Calculated properties

| formula | space group | theory | computed energy band gap [eV] |
|---|---|---|---|
| Mn2ScZrS6 | R3 | HSE06 | 0.00 |